First-principles data

[r2SCAN] Sc₄Mg₃Ag₃ in P4/nmm, No. 129: cell volume V (Z = 2) = 418.4 Å³, volume per atom = 20.92 Å³